PBEsol predicts that In5P4Sb (Cm, monoclinic) (+3% uniaxial strain along [100]) has a volume of 27 Å³/atom.